| formula | symmetry | functional | result |
|---|---|---|---|
| monoclinic ScVAsSe₂ | C2/m | r2SCAN+rVV10 | volume of the unit cell (Z = 4) 425.0 Å³ |
| BaSr11Fe8O24 | C2/m | r2SCAN+U | volume of the unit cell 1234 Å³; number of formula units Z 2; volume per atom 14.02 Å³ |
| Zr2SnPtTe8 | P3m1 | r2SCAN+D3(BJ) | volume of the unit cell (12 atoms) 357.4 Å³ |
| 1T-tantalum diselenide | - | rev-vdW-DF2 | volume of the unit cell 65.41 Å³; number of formula units Z 1; volume per atom 21.80 Å³ |
| tetragonal ZrSiO₄ (zirconium silicate) | I4₁/amd | r2SCAN+D3 | volume of the unit cell 261.1 Å³; number of formula units Z 4 |
| tetragonal Pb₃ZnS₄ | P4/mmm | DFT-PBEsol | volume of the unit cell 190.2 Å³; number of formula units Z 1 |
| rhombohedral NaLaNi₆O₈ | R3̄ | PBE+U | volume of the unit cell (hexagonal axes, Z = 3) 563.5 Å³ |
| rhombohedral Sn₄SSe₂Te | R3m | DFT-PBEsol | volume of the unit cell (hexagonal axes) 641.0 Å³; number of formula units Z 3 |
| AgCd2AlSe4 | Cm | DFT-PBEsol | volume of the unit cell 418.8 Å³; number of atoms in the cell 16; volume per atom 26.17 Å³ |
| tetragonal Pd₄Ag₃ | I4/mmm | DFT-PBEsol | volume of the unit cell 215.3 Å³; number of formula units Z 2; volume per atom 15.38 Å³ |
| rhombohedral La₂PtI₂ | R3̄m | rev-vdW-DF2 | volume of the unit cell (hexagonal axes) 524.5 Å³; number of atoms in the cell 15 |
| rhombohedral Lu₄Hf₃O₁₂ | R3 | DFT-r2SCAN | volume of the unit cell (hexagonal axes) 711.4 Å³; number of formula units Z 3; volume per atom 12.48 Å³ |
| tetragonal SrAg₂GaGe | I4mm | DFT-PBEsol | volume of the unit cell (10 atoms) 209.4 Å³; volume per atom 20.94 Å³ |
| orthorhombic CsSrBr₃ (cesium strontium bromide) | Pnma | DFT-r2SCAN | volume of the unit cell 784.3 Å³; number of atoms in the cell 20 |
| hexagonal Mg₄RhIrGe₂ | P6̄m2 | DFT-r2SCAN | volume of the unit cell (Z = 1) 138.3 Å³; volume per atom 17.29 Å³ |
| trigonal Ge₃WN₆ | P3m1 | DFT-r2SCAN | volume of the unit cell 355.2 Å³; number of atoms in the cell 30 |